Simulation summary

CrMoO₃ (space group R3̄, rhombohedral)
functional: r2SCAN+U
distance to the convex hull: 2 meV per atom
density: 6.02 g/cm^3

CrSe₄U (space group P2/m, monoclinic)
functional: r2SCAN+rVV10 shifted to the HSE06 gap
theoretical blueshift of the absorption onset from the bandgap: 0.49 eV
threshold energy for direct absorption of 10 per micrometer: 2.05 eV
α at 589 nm (direct transitions only): 13 per μm
ideal solar cell efficiency for a 0.5 μm thick absorber with direct absorption only: 19.6 %

AgMgVSO3 (space group P1)
functional: DFT (PBEsol)
remark: doubtful
hole conductivity effective mass (directional harmonic mean): 1.934 mₑ

rhombohedral Bi (space group R-3m)
functional: r2SCAN+rVV10, Reuss's bound at 300 K
bulk modulus in the Reuss approximation at 300 K using r²SCAN with van der Waals corrections: 28.2 GPa
experiment: bulk modulus 30 GPa

Nb₄O₅(100) (P4₂/nmc) grown on ZnS(110) (F4̄3m)
functional: r2SCAN+rVV10
shortest nearest-neighbor distance across the interface: 1.90 Å
potential step due to the interface dipole: -0.495 eV

ordered GeSe₀.₈₇₅S₀.₁₂₅ (space group P1̄, triclinic), Se antisite on the S site, in the growth that favours it most
functional: r2SCAN+rVV10 with HSE06 band edges
formation energy in the 0 charge state with the Fermi level at the valence band maximum: -0.02 eV

Ni₃Sn₄(001) (C2/m) grown on TiN(100) (Fm3̄m), coincidence cell 2
functional: r2SCAN+rVV10
interface separation energy: 1.67 J/m²
shortest nearest-neighbor distance across the interface: 1.93 Å
contact potential difference Φ(Ni₃Sn₄) − Φ(TiN): 1.53 eV

GaNi₂O₆P (space group R3, rhombohedral)
functional: GW (G₀W₀@r2SCAN)
theoretical direct gap E_g,dir: 3.617 eV

KNiH₉C₂O₁₀ (space group P1̄, triclinic)
functional: r2SCAN+U
elastic modulus c44: 27.7 GPa
elastic modulus c55: 23.5 GPa
elastic modulus c66: 20.5 GPa
elastic modulus c14: 4.3 GPa
elastic modulus c15: 7.7 GPa
elastic modulus c16: 0.8 GPa

Br₁₂FeSc₇ (space group R3̄, rhombohedral)
functional: r2SCAN+rVV10
average volume of iron atoms by Bader partitioning: 27.2 Å3
average volume of scandium atoms by Bader partitioning: 11.6 Å3
average volume of bromine atoms by Bader partitioning: 34.5 Å3

Ca₂Li₄MgN₆Si₂ (space group C2/m, monoclinic), Na incorporated on the Ca sublattice, in the growth that favours it most
functional: r2SCAN with HSE06 band edges
remark: further charges may be stable
formation energy with the Fermi level at midgap: 0.17 eV

MgTiPt (space group P-3m1)
functional: r2SCAN meta-GGA
dip position in the reflection spectrum: 420 nm
dip reflectivity R_dip: 37 %

ordered Ba₀.₅Sr₀.₅Cu (space group P6̄m2, hexagonal)
functional: r2SCAN+rVV10
dip position in the reflection spectrum: 440 nm
dip reflectivity R_dip: 41 %

Ti5V8 (space group R-3m)
functional: r2SCAN meta-GGA
plasma frequency: 2.50 eV
Fermi-surface rms average of v_F: 1.70 ×10⁵ m/s
ρλ: 15.2 ×10⁻¹⁶ Ω m²
smallest principal plasma frequency: 1.53 eV
ω_p,max: 2.87 eV
product of bulk resistivity and mean free path (ρ_0λ) along the optimal axis: 11.9 ×10⁻¹⁶ Ω m²

C₆H₂₀CuMnO₁₆ (space group P1̄, triclinic)
functional: r2SCAN+U+rVV10
average net Bader charge per Cu atom: 1.30 e
average net Bader charge per Mn atom: 1.62 e
average net Bader charge per H atom: 0.53 e
average net Bader charge per C atom: 1.13 e
average net Bader charge per O atom: -1.27 e

AgCu₄Sn (space group F4̄3m, cubic)
functional: HSE06 hybrid DFT
remark: without LO-TO splitting
highest optical phonon frequency at Γ: 292 cm⁻¹

lithium metasilicate (space group Cmc2₁, orthorhombic)
functional: HSE06 hybrid DFT
E_form: -2.6 eV per atom
experiment: formation enthalpy -1648.1 kJ/mol (298 K)

La₂Ni₄PSi₃ (space group P4mm, tetragonal)
functional: r2SCAN meta-GGA
zz component of the P electric-field-gradient tensor in its principal axis system: 5.08 ×10²¹ V/m²
electric field gradient asymmetry η at the phosphorus nucleus: 0.00

Hf2NiCu3In2 (space group P3m1)
functional: r2SCAN meta-GGA
remark: metallic, and in good metals electrons carry most of the heat
ratio of bulk to shear moduli (K/G): 2.21
longitudinal speed of sound: 4.56 km s⁻¹
transverse wave speed c_T: 2.42 km s⁻¹
mean acoustic wave velocity: 2.70 km s⁻¹
Debye temp.: 318 K
glass limit of κ_lat: 0.82 W/m·K

HfTiMoRh (space group F-43m)
functional: r2SCAN meta-GGA
atomic volume: 16 A^3/atom

C₁₁H₆F₅NO₂ (space group P1̄, triclinic)
functional: r2SCAN+rVV10
first-neighbor distance r(H–O): 1.01 Å
first-neighbor distance r(C–H): 1.08 Å
first-neighbor distance r(C–O): 1.23 Å
first-neighbor distance r(C–F): 1.33 Å
nearest-neighbour C–C distance: 1.37 Å
first-neighbor distance r(C–N): 1.40 Å

V3Ni6Al (space group P21/m)
functional: r2SCAN meta-GGA
nearest-neighbour Ni–Ni distance: 2.43 Å
first-neighbor distance r(Ni–Al): 2.44 Å
first-neighbor distance r(V–Ni): 2.44 Å
nearest-neighbour V–V distance: 2.48 Å

PdPt₂Te₆ (space group P3̄1m, trigonal)
functional: r2SCAN+rVV10
elastic modulus c11: 149 GPa
elastic modulus c12: 49.9 GPa
elastic modulus c13: 34.7 GPa
elastic modulus c33: 56.3 GPa
elastic modulus c44: 30.3 GPa
elastic modulus c15: 16.1 GPa

(0 1 0) Lu₂S₂Te surface (space group Immm, orthorhombic), 5.2 Å film
functional: HISS
theoretical band-gap energy: 3.7 eV

AsBa₂CuO (space group P2₁/m, monoclinic), at 300 K
functional: r2SCAN+rVV10
lattice component of thermal conductivity (κ_l): 2.3 W/m·K
isotopically pure κ_ph: 2.4 W/m·K
lattice thermal conductivity κ_L for 100 nm grains: 1.6 W/m·K
lattice thermal diffusivity: 1.4 mm²/s
C_V/V: 1.63 MJ/(m³ K)
anharmonic phonon linewidth as a percentage of phonon frequency (weighted by heat capacity): 3.2

CoCrGa₄ (space group P4/mmm, tetragonal), double counting: fixed, bands: pbesol, kelvin: 600
functional: PBEsol+DMFT at 600 K with a fixed double counting
proportion of states on the magnetic ions at the poorer edge of the DMFT band gap, defined as 0 if the gap is absent or set by a broad band: 0.00 %

Cd2HgSeTe2 (space group P3m1)
functional: PET-OMAD-S (machine-learned potential)
modulus of rigidity (Hill average): 13.91 GPa
VRH Young's modulus: 37.69 GPa
C11: 66.76 GPa
C12: 34.27 GPa
C13: 29.01 GPa
C33: 71.43 GPa

MnNiCu2 (space group I-4m2)
functional: r2SCAN+SOC
m_orb(Ni) for M ∥ c: 0.028 μB
m_L(Ni) with spins along the a direction: 0.030 μB

amorphous O₆₂.₅Al₂₅Hf₁₂.₅, interstitial C
functional: HSE06 hybrid DFT
remark: this method missed its lab check; a learned potential made the glass
σ[ε_vert(-1→0) − E_VBM] over sites: 0.49 eV
σ[ε_vert(-1→-2) − E_VBM] over sites: 0.64 eV
σ[ε_vert(-2→-1) − E_VBM] over sites: 0.35 eV
σ[ε_vert(-3→-2) − E_VBM] over sites: 0.57 eV
σ[ε_vert(-3→-4) − E_VBM] over sites: 0.48 eV
σ[ε_vert(-4→-3) − E_VBM] over sites: 0.68 eV

L12 Ni₃Sn (space group Pm3̄m, cubic)
functional: r2SCAN meta-GGA
DOS near E_F (about ±0.4 eV): 0.790 states/eV per atom

ZrW₂(111) (Fd3̄m) grown on La₂O₃(0001) (P3̄m1)
functional: r2SCAN+rVV10
shortest nearest-neighbor distance across the interface: 2.00 Å
potential step due to the interface dipole: 2.87 eV

MoFeSi (space group Pnma)
functional: r2SCAN meta-GGA
plasma frequency: 2.02 eV
Fermi-surface rms average of v_F: 1.98 ×10⁵ m/s
ρλ: 25.4 ×10⁻¹⁶ Ω m²
smallest principal plasma frequency: 1.28 eV
ω_p,max: 2.65 eV
product of bulk resistivity and mean free path (ρ_0λ) along the optimal axis: 15.1 ×10⁻¹⁶ Ω m²